DFT results

We ran DFT-r2SCAN on Fe1 Ge1 O1 S1 (P4/nmm) and found that its mean density of states in a window of roughly ±0.2 eV centred on E_F is 0.301 states/eV per atom, its spin polarization near E_F is -67.19 % and its maximum local spin moment is 3.536 Bohr magnetons.

When BaSrAl4S8 (C222) (-1% biaxial strain in the (100) plane) is calculated with DFT-HSE06, the calculated E_g is 4.9 eV.

We ran r²SCAN with spin–orbit coupling on electrons in Ag2S (Cmcm) and found that its Seebeck coefficient (1e+18 cm⁻³ doping, 600 K) is -486 uV/K, its Seebeck coefficient (1e+19 cm⁻³ doping, 600 K) is -291 uV/K, its Seebeck coefficient (1e+20 cm⁻³ doping, 600 K) is -128 uV/K and its Seebeck coefficient (1e+21 cm⁻³ doping, 600 K) is -75 uV/K.

We ran r²SCAN+U on Ba2 Co1 Cu2 La1 O7 (Pmmm) and found that its net spin moment is 0.0 μB/atom.